DFT results

When N1 Sn1 Zr2 [P6$_{3}$/mmc] is calculated with r²SCAN with the coupling to phonons, the electronic specific heat coefficient γ calculated with r2SCAN is 6.27 mJ/(mol K²).

We ran r²SCAN on P interstitial migration in ordered zinc blende SiGe [F$\bar{4}$3m] (q=-1) and found that its three-dimensional migration energy is 0.67 eV.

We ran GGA-PBEsol on a (0001)-oriented surface of Ni3 Rh1 [P6$_{3}$/mmc] (film thickness 8.2 Å) and found that its spin polarisation near the Fermi level is -59.69 % and its largest atomic spin magnetic moment is 0.913 μ_B.

We ran r²SCAN+rVV10 with HSE06 band edges on H in an interstitial position (H$_{\mathrm{i}}$) in Ge1 Pd1 S2 Se1 [C2/m] (at the defect's most favorable μ limit) (remark: further charges may be stable) and found that its charge-state +1 formation energy (E$_{F}$ at the VB maximum) is 0.12 eV and its charge-state -1 formation energy (E$_{F}$ at the VB maximum) is 3.49 eV.